First-principles data

[HSE06] CaCu4P2 (R-3m), substitutional Pb impurity at the Cu site (Pb(Cu)) (6-fold site), 1/16 substitution: density of states within about 0.4 eV of the Fermi energy = 0.120 states/eV per atom